Compound  Space group  Functional  Bulk modulus [GPa]
BiScS3  P21/m  r2SCAN+rVV10  30
Nb4Au3  P6/mmm  HISS  196